First-principles data

compound, space group, theory, surface energy [J/m2]
AgCd2InS4(31-3) surface, Cm, r2SCAN+rVV10, 0.56